With rVV10, we obtain for trigonal Ga3InSTe3 in P3m1, No. 156 (remark: without LO-TO splitting) a highest zone-center phonon frequency of 268 cm⁻¹.
With HSE, we obtain for monoclinic Ag4STe3Ti in Cm, No. 8 (remark: without LO-TO splitting) a highest zone-center phonon frequency of 378 cm⁻¹.